Calculated properties

Be2 O5 Sb2 (C2/c, monoclinic) / DFT (r2SCAN) / total spin moment 0.00 μB per formula unit
CaCu2Sn2 (C2/m) / DFT (r2SCAN) / magnetic moment per formula unit 0.00 μB
Nb2S (P4/nmm) / r²SCAN+D4 / net moment per formula unit 0.00 μB
C1 Re2 Si1 Y1 (Cmcm, orthorhombic) / DFT (r2SCAN) / magnetic moment per formula unit 0.00 μB